DFT results

Formula; Space group; Functional; Remark; Result
In6Al3GaP10; C2; GFN1-xTB (tight binding); -; "conventional cell volume 975.7 Å³; number of formula units Z 2; volume per atom 24.39 Å³"
Hf2TiO6; P42/mnm; HSE; -; "unit cell volume 212.0 Å³; number of formula units Z 2"
ordered Ge0.125Si0.875; Pmm2; DFT-LDA; -; "unit cell volume 158.5 Å³; number of atoms in the cell 8"
AgAl; P-3m1; EAM (force field); doubtful: it relaxed to a cell whose proportions differ from the given one's by over 8%; "unit cell volume 67.96 Å³; number of formula units Z 2"
Mn2Ir2Au2Al; I4/mmm; r²SCAN; -; unit-cell volume (14 atoms) 209.9 Å³
TiPtAuCu; I-4m2; AM05; -; "conventional cell volume (Z = 2) 115.5 Å³; volume per atom 14.43 Å³"
Co4Pd3Cu; Immm; EAM (force field); -; unit cell volume (Z = 2) 204.5 Å³
BaZnO2; P4/nmm; r²SCAN; -; "volume of the unit cell 121.1 Å³; number of formula units Z 2"
PbFe4V2O12; R3m; r2SCAN+U; -; "unit cell volume (hexagonal axes) 727.9 Å³; number of atoms in the cell 57"
Zr4NiGa; P4/mcc; GGA-PBEsol; -; "cell volume V 225.2 Å³; number of atoms in the cell 12; volume per atom 18.77 Å³"
Sc3Au4; I4/mmm; PET-OMAD-S (machine-learned potential); -; cell volume (14 atoms) 262.2 Å³
LiBiSe2; R-3m; r²SCAN; -; cell volume (hexagonal axes, 12 atoms) 291.7 Å³
In2BAl2N5; R3m; r²SCAN; -; "unit cell volume (hexagonal axes) 345.8 Å³; number of formula units Z 3"
Sn5Se9; R-3m; r2SCAN+rVV10; -; "unit cell volume (hexagonal axes) 2291 Å³; number of formula units Z 6"
KFeTi2F11; C2/m; PBE+U; -; volume of the conventional unit cell (30 atoms) 432.9 Å³
layered LiCoO2; -; r²SCAN; -; unit cell volume (hexagonal axes, 12 atoms) 95.29 Å³